DFT results

Calculations on MnZrO3 (space group R-3) with SevenNet-l3i5 (machine-learned potential) yield a unit-cell volume (hexagonal axes) of 383.4 Å³ and a number of formula units Z of 6.